{"compound": "trigonal BaSi2", "space_group": "P-3m1", "method": "linear response in r2SCAN", "λ": 0.35}
{"compound": "Ni3PtSi4", "space_group": "P2_1/m, no. 11", "method": "linear response in r2SCAN", "λ": 0.29}
{"compound": "ordered Sr0.25Ca0.75AlSi", "space_group": "P-6m2, no. 187", "method": "linear response in PBEsol", "λ": 1.40}
{"compound": "ZrTi6N7", "space_group": "R-3", "system": "spin-orbit: if heavy", "method": "linear response in r2SCAN", "λ": 0.59}
{"compound": "cubic titanium monocarbide", "system": "spin-orbit: if heavy", "method": "linear response in r2SCAN", "λ": 0.21}
{"compound": "Pt3Al5Ge", "space_group": "P3m1", "method": "linear response in r2SCAN", "λ": 0.45}